Computed values

optB88-vdW gives K<sub>2</sub>PdO<sub>2</sub> (space group Immm, no. 71) a unit-cell volume of 163.3 Å³ and a number of formula units Z of 2.
GGA-PBE gives MgZn<sub>3</sub>Sn<sub>2</sub>O<sub>8</sub> (space group R-3m, no. 166) a unit-cell volume (hexagonal axes) of 500.1 Å³ and a number of atoms in the cell of 42.
GGA-PBEsol gives Al6AsP2Sb3 (space group Cm) a unit-cell volume (24 atoms) of 602.0 Å³ and a volume per atom of 25.08 Å³.
MACE-MPA-0 (machine-learned potential) predicts that Mg<sub>3</sub>RhGa<sub>2</sub> (space group Immm, no. 71) (remark: doubtful: it relaxed to a cell whose proportions differ from the given one's by over 8%) has a unit-cell volume (Z = 2) of 219.6 Å³ and a volume per atom of 18.30 Å³.
MS1 gives MoSi2-type Ti<sub>2</sub>Pd (space group I4/mmm, no. 139) a unit-cell volume of 95.74 Å³ and a number of formula units Z of 2.
r2SCAN meta-GGA gives In<sub>2</sub>Tl<sub>2</sub>Al<sub>3</sub>P<sub>7</sub> (space group R3m, no. 160) a unit-cell volume (hexagonal axes) of 1001 Å³, a number of atoms in the cell of 42 and a volume per atom of 23.83 Å³.
MACE-MPA-0 (machine-learned potential) gives ZnMnTe<sub>2</sub> (space group Pmmm, no. 47) a unit-cell volume of 96.56 Å³, a number of formula units Z of 1 and a volume per atom of 24.14 Å³.
TPSS gives Ta (space group Fm-3m) a unit-cell volume (4 atoms) of 74.04 Å³.